tetragonal Na3PdH5 in P4/mbm, tetragonal by r2SCAN meta-GGA → hole mass (in the ab plane) 0.87 m_e, hole mass (along c) 2.2 m_e
triclinic NaCoCl4 in P-1, triclinic by r2SCAN+U → hole mass (at 6° from the normal to the bc plane) 5.8 m_e, hole mass (at 19° from the normal to the ab plane) 9.0 m_e, hole mass (at 15° from b) 15 m_e
triclinic C19H16N2OS in P1, triclinic by r2SCAN+rVV10 → hole mass (at 8° from [1−10]) 8.4 m_e
triclinic AgPbF6 in P-1, triclinic by r2SCAN meta-GGA → hole mass (at 20° from [1−1−1]) 2.0 m_e, hole mass (at 14° from b) 4.5 m_e, hole mass (at 9° from [101]) 5.6 m_e
triclinic Cu9O2(PO4)4(OH)2 in P-1, triclinic by r2SCAN meta-GGA → hole mass (at 4° from the normal to the bc plane) 6.6 m_e, hole mass (along [011]) 23 m_e
orthorhombic SrPdO3 in Pnma, orthorhombic by r2SCAN meta-GGA → hole mass (along b) 1.9 m_e, hole mass (along a) 3.3 m_e, hole mass (along c) 6.8 m_e
triclinic C6H11Cl2N3O10 in P-1, triclinic by r2SCAN+rVV10 → hole mass (at 24° from a) 42 m_e
HoPaSe4 in C2/m by r2SCAN+rVV10 → hole mass (at 5° from the normal to the ab plane) 0.40 m_e, hole mass (along b) 0.64 m_e, hole mass (at 5° from a) 2.0 m_e
NaTeF5 in Pnma by r2SCAN meta-GGA → hole mass (along c) 5.4 m_e, hole mass (along a) 7.0 m_e, hole mass (along b) 8.0 m_e
Lu2Ge2O7 in P-1 by r2SCAN meta-GGA → hole mass (at 19° from b) 8.2 m_e, hole mass (at 15° from the normal to the ab plane) 19 m_e, hole mass (at 8° from a) 36 m_e
monoclinic Cs2CoBr4 in P21/m, monoclinic by r2SCAN+U+rVV10 → hole mass (along b) 2.6 m_e, hole mass (at 11° from a) 12 m_e, hole mass (at 11° from the normal to the ab plane) 19 m_e
tetragonal Ba4SiAs4 in P42/nmc, tetragonal by r2SCAN+rVV10 → hole mass (in the ab plane) 0.73 m_e, hole mass (along c) 1.6 m_e
trigonal K3MgMn2Cl9 in P-3m1, trigonal by r2SCAN+U+rVV10 → hole mass (in the ab plane) 3.6 m_e, hole mass (along c) 18 m_e
rhombohedral Mg3SeO6 in R-3, rhombohedral by r2SCAN meta-GGA → hole mass (in the ab plane) 6.1 m_e, hole mass (along c) 6.9 m_e
orthorhombic CuSbOSe in Pmc21, orthorhombic by r2SCAN meta-GGA → hole mass (along c) 1.2 m_e, hole mass (along a) 1.6 m_e, hole mass (along b) 2.1 m_e
β-germanium disulfide by r2SCAN+rVV10 → hole mass (along a) 1.4 m_e, hole mass (along b) 4.0 m_e, hole mass (along c) 16 m_e
tetragonal TlGdSe4 in P4/nbm, tetragonal by r2SCAN+rVV10 → hole mass (in the ab plane) 0.34 m_e
orthorhombic CsGeB3O7 in Pna21, orthorhombic by r2SCAN meta-GGA → hole mass (along a) 7.3 m_e, hole mass (along b) 9.2 m_e, hole mass (along c) 11 m_e
monoclinic NaZrVO5 in C2/c, monoclinic by r2SCAN meta-GGA → hole mass (along c) 0.33 m_e, hole mass (along b) 20 m_e, hole mass (normal to the bc plane) 29 m_e
monoclinic Na2Tb2ZrSe6 in C2/m, monoclinic by r2SCAN+rVV10 → hole mass (along b) 0.42 m_e, hole mass (along a) 0.48 m_e, hole mass (normal to the ab plane) 4.5 m_e
tetragonal Cs2HfCl5F in I4mm, tetragonal by r2SCAN+rVV10 → hole mass (in the ab plane) 1.8 m_e, hole mass (along c) 7.9 m_e
orthorhombic Mg30FeCrO32 in Pmmm, orthorhombic by r2SCAN+U → hole mass (along c) 13 m_e, hole mass (along b) 49 m_e
tetragonal NH4AgWS4 in I-4, tetragonal by r2SCAN+rVV10 → hole mass (in the ab plane) 7.4 m_e, hole mass (along c) 0.83 m_e
orthorhombic Cs3CdI5 in Pnma, orthorhombic by r2SCAN+rVV10 → hole mass (along c) 1.6 m_e, hole mass (along a) 5.5 m_e, hole mass (along b) 8.5 m_e
trigonal FrP3O8 in P-3, trigonal by r2SCAN meta-GGA → hole mass (in the ab plane) 4.5 m_e, hole mass (along c) 3.4 m_e
ScNbCo2Bi2 in Pmn21 by r2SCAN meta-GGA → hole mass (along a) 0.50 m_e, hole mass (along c) 1.0 m_e
monoclinic sodium trifluoroberyllate in C2/c, monoclinic by r2SCAN meta-GGA → hole mass (along [10−1]) 2.8 m_e
trigonal Y6CdSi2S14 in P3, trigonal by r2SCAN meta-GGA → hole mass (in the ab plane) 2.5 m_e, hole mass (along c) 4.5 m_e
orthorhombic LiNiGeO4 in Imma, orthorhombic by r2SCAN+U → hole mass (along c) 1.3 m_e, hole mass (along b) 2.9 m_e, hole mass (along a) 3.1 m_e
monoclinic CdGa2Br2Cl2 in C2/m, monoclinic by r2SCAN+rVV10 → hole mass (at 10° from the normal to the bc plane) 1.1 m_e, hole mass (along b) 2.0 m_e, hole mass (at 10° from c) 3.1 m_e
tetragonal K2MgH4 in I4/mmm, tetragonal by r2SCAN meta-GGA → hole mass (in the ab plane) 1.1 m_e, hole mass (along c) 6.5 m_e
triclinic C10H10Br4Cl2N2O2U in P-1, triclinic by r2SCAN+rVV10 → hole mass (at 12° from a) 6.4 m_e, hole mass (at 17° from [1−1−1]) 19 m_e, hole mass (at 17° from [01−1]) 28 m_e